{"compound": "Mg2YAu2", "space_group": "No. 139", "method": "PBEsol", "cell volume [Å³]": 209.3, "number of atoms in the cell": 10}
{"compound": "MoRe", "space_group": "No. 166", "method": "PBE", "cell volume (hexagonal axes, Z = 3) [Å³]": 92.74, "volume per atom [Å³]": 15.46}
{"compound": "Y3SiN4Br", "space_group": "No. 215", "method": "PBE", "cell volume [Å³]": 144.4, "number of atoms in the cell": 9, "volume per atom [Å³]": 16.04}
{"compound": "HgMn2O4", "space_group": "No. 141", "method": "r2SCAN", "cell volume (28 atoms) [Å³]": 341.0}
{"compound": "MoCo2B4", "space_group": "No. 71", "method": "MACE-MPA-0 (machine-learned potential)", "cell volume (14 atoms) [Å³]": 114.6}
{"compound": "NaMoSi2O6", "space_group": "No. 87", "method": "r2SCAN", "cell volume (Z = 4) [Å³]": 534.4}
{"compound": "La2Mn2N3Cl3", "space_group": "No. 187", "method": "PBE", "cell volume (10 atoms) [Å³]": 201.2}
{"compound": "Sr2YAgCu2O7", "space_group": "No. 46", "method": "r2SCAN+U", "cell volume (Z = 4) [Å³]": 680.7, "volume per atom [Å³]": 13.09}
{"compound": "Mo4Se5Te3", "space_group": "No. 8", "method": "optB88-vdW", "cell volume [Å³]": 573.0, "number of atoms in the cell": 24}
{"compound": "W3P", "space_group": "I-42m", "method": "PBEsol", "cell volume (32 atoms) [Å³]": 460.7}
{"compound": "Lu2PbCl2", "space_group": "No. 166", "method": "r2SCAN+D3(BJ)", "cell volume (hexagonal axes) [Å³]": 408.5, "number of formula units Z": 3}
{"compound": "RuAg7", "space_group": "I4/mmm", "method": "HISS", "cell volume (16 atoms) [Å³]": 280.7}
{"compound": "Th4N4Br3Cl", "space_group": "I4mm", "method": "r2SCAN", "cell volume [Å³]": 511.8, "number of formula units Z": 2}
{"compound": "aluminum monoxycarbide (Al2CO)", "space_group": "No. 122", "method": "PBEsol", "cell volume [Å³]": 179.6, "number of atoms in the cell": 16}
{"compound": "PtAl2In2Ga", "space_group": "No. 115", "method": "HISS", "cell volume (Z = 1) [Å³]": 120.9}
{"compound": "HgVF6", "space_group": "No. 2", "method": "r2SCAN+rVV10", "cell volume (Z = 1) [Å³]": 106.6}
{"compound": "Hf3Sn", "space_group": "P63/mmc", "method": "PET-OMat-S (machine-learned potential)", "cell volume (Z = 2) [Å³]": 174.2, "volume per atom [Å³]": 21.78}
{"compound": "wurtzite SiGe", "space_group": "No. 186", "method": "PBEsol", "cell volume [Å³]": 84.89, "number of formula units Z": 2, "volume per atom [Å³]": 21.22}
{"compound": "Ti2GeO5", "space_group": "No. 14", "method": "r2SCAN+U+rVV10", "cell volume [Å³]": 374.1, "number of atoms in the cell": 32}
{"compound": "Ti2WC2", "space_group": "P4/mbm", "method": "PBEsol", "remark": "doubtful", "cell volume [Å³]": 103.4, "number of atoms in the cell": 10}
{"compound": "lithium metagermanate (Li2GeO3)", "space_group": "No. 9", "method": "PBEsol", "cell volume (24 atoms) [Å³]": 254.4}
{"compound": "Sc2PbZrO6", "space_group": "No. 146", "method": "PBEsol", "cell volume (hexagonal axes, Z = 3) [Å³]": 386.1}
{"compound": "La3Ag2NiSn3", "space_group": "No. 189", "method": "HSE06", "cell volume (Z = 1) [Å³]": 223.0, "volume per atom [Å³]": 24.78}
{"compound": "Zr4TiZn3", "space_group": "No. 123", "method": "r2SCAN", "cell volume [Å³]": 152.2, "number of formula units Z": 1}